DFT results

According to PET-OMat-S (machine-learned potential), PdCuIn4 [I422] has a unit cell volume (Z = 2) of 247.0 Å³.
According to rVV10, Bi2Sb2S3Te3 [R-3m] has a unit cell volume (hexagonal axes, 30 atoms) of 906.4 Å³ and a volume per atom of 30.21 Å³.
At the HSEsol level, rubidium cadmium bromide (RbCdBr3) [Pnma] shows a cell volume (20 atoms) of 617.4 Å³.
At the DFT-r2SCAN level, K2GeBr4 [I4/mmm] shows a cell volume (Z = 2) of 494.9 Å³ and a volume per atom of 35.35 Å³.